DFT results

Compound	Symmetry	Theory	Energy above hull [meV/atom]	Cohesive energy [eV/atom]	States at Fermi level [per eV per atom]	Unenhanced Sommerfeld coefficient [mJ/(mol K²)]	Density [g/cm³]
nickel titanium nitride NiTi6N4	Cmcm	DFT (r2SCAN)	2	6.29	0.47	12.2	5.55